First-principles data

RhMnCsCl6 [P312] by r²SCAN+U+rVV10 => avg. Bader vol. (Cs) 38.5 Å^3, avg. Bader vol. (Mn) 11.3 Å^3, avg. Bader vol. (Rh) 13.2 Å^3, avg. Bader vol. (Cl) 29.4 Å^3
Pb2SeI2 [R-3m] by r²SCAN+rVV10 shifted to the HSE06 gap => long-wavelength limit of the optical refractive index n_∞ 2.94, electronic part of the relative permittivity (ε_el) 8.62, optical constant n at 589 nm 3.41, static electronic birefringence 0.062, birefringence value (Δn) at λ = 589 nm 0.106, direct absorption edge (α = 1 μm⁻¹) 2.34 eV
NiTh [Pnma] by r2SCAN meta-GGA => theoretical energy gap 0.00 eV
hexagonal PdTe, (10-10) surface by r2SCAN meta-GGA => H2S adsorption energy ΔE_ads in the molecular state from r2SCAN -0.13 eV